With HSE06, we obtain for a neutral Mo vacancy in TiTaWMo (F-43m) (32-atom cell, from the pure elements) (remark: doubtful: it includes the strain energy of another functional's geometry) a defect formation energy of 3.00 eV.